Computed values

formula; symmetry; functional; remark; result
NaNGeO; R3m; revPBE; -; "unit cell volume (hexagonal axes) 243.2 Å³; number of atoms in the cell 12; volume per atom 20.27 Å³"
CdZn2TeO6; R3, no. 146; PBEsol; -; conventional cell volume (hexagonal axes, 30 atoms) 347.2 Å³
MoGa7Si8O28; P1, no. 1; r2SCAN; -; "unit-cell volume 483.1 Å³; number of formula units Z 1"
gamma-TiAl; P4/mmm; LDA; -; "unit cell volume 30.40 Å³; number of atoms in the cell 2"
CdPt2Sc; Fm-3m, no. 225; TM; -; cell volume (Z = 4) 273.7 Å³
Hg3Se2Te; P-3m1, no. 164; PBE; -; "conventional cell volume 155.4 Å³; number of formula units Z 1"
Hf6O; R-3, no. 148; r2SCAN; -; "conventional cell volume (hexagonal axes) 407.8 Å³; number of formula units Z 3"
ZrAl2; Fd-3m; PET-OMat-S (machine-learned potential); -; "unit-cell volume 426.0 Å³; number of atoms in the cell 24"
SnRhRuFe; F-43m, no. 216; r2SCAN; -; "cell volume V 238.6 Å³; number of formula units Z 4; volume per atom 14.91 Å³"
HfCoP; F-43m; r2SCAN; -; "unit cell volume (Z = 4) 179.2 Å³; volume per atom 14.93 Å³"
YGa3N4; Cm, no. 8; GFN1-xTB (tight binding); doubtful: it relaxed to a cell whose proportions differ from the given one's by over 8%; "unit-cell volume 182.4 Å³; number of formula units Z 2"
GaAuSr; Imm2, no. 44; r2SCAN; -; "unit cell volume 286.6 Å³; number of formula units Z 4"